* C14H30O22S2Zn [P-1, #2]: r2SCAN+rVV10 electric field gradient (EFG) Vzz at zinc nuclei -1.89 ×10²¹ V/m², η of the EFG at Zn 0.70, abs(CQ) for Zn 5.59 MHz, highest Zn NQR frequency 1.55 MHz, electric field gradient (EFG) Vzz at sulfur nuclei -2.10 ×10²¹ V/m², η of the EFG at S 0.62